Calculations on Ti2NbCo (Cmmm) with r2SCAN meta-GGA yield a volume of 15.2 A^3/atom.

With DFT (PBEsol), we obtain for HfNi3PdSb4Ti2 (No. 6) a lowest optical phonon frequency at Γ (imaginary shown as negative) of 70.48 cm-1.